SevenNet-0+D3(BJ) (machine-learned potential) predicts that monoclinic RbTlBi2O4 in C2 has a unit-cell volume (16 atoms) of 333.8 Å³.
PBE gives tetragonal SrAu3Be in P4mm a unit-cell volume (5 atoms) of 102.0 Å³.
r²SCAN gives rhombohedral ZnAl2Rh2O7 in R3m a unit-cell volume (hexagonal axes) of 363.6 Å³ and a number of formula units Z of 3.
r²SCAN predicts that cubic AgSnSb in F-43m has a unit-cell volume of 315.5 Å³, a number of atoms in the cell of 12 and a volume per atom of 26.29 Å³.
r²SCAN+rVV10 predicts that tetragonal Mg2CrBi in I4/mmm has a unit-cell volume of 176.9 Å³, a number of formula units Z of 2 and a volume per atom of 22.11 Å³.
optB86b-vdW predicts that Pt3Ag in I4/mmm has a unit-cell volume of 125.5 Å³ and a number of atoms in the cell of 8.
r²SCAN gives YScGa2O6 in P-3 a unit-cell volume (Z = 3) of 348.4 Å³ and a volume per atom of 11.61 Å³.
SCAN predicts that orthorhombic NaIn(TeO3)2 in Pbca has a unit-cell volume (80 atoms) of 1196 Å³ and a volume per atom of 14.95 Å³.
MACE-MPA-0 (machine-learned potential) gives Zn4S3Te in P3m1 a unit-cell volume (8 atoms) of 178.7 Å³.
MS-B86bl predicts that orthorhombic TiW in Cmmm has a unit-cell volume (4 atoms) of 63.69 Å³ and a volume per atom of 15.92 Å³.
r²SCAN+D4 gives α-Li3N a unit-cell volume of 43.17 Å³ and a number of atoms in the cell of 4.
r²SCAN gives hexagonal Be2HfN2 in P63/mmc a unit-cell volume of 84.40 Å³ and a number of formula units Z of 2.